Simulation summary

Calculations on TaMoTeF15 (P-3) with r2SCAN+rVV10 yield a volume of the unit cell of 520.6 Å³ and a number of formula units Z of 2. With PBEsol, we obtain for monoclinic HfZrN2 (C2/m, no. 12) a volume of the unit cell of 185.0 Å³ and a number of formula units Z of 4.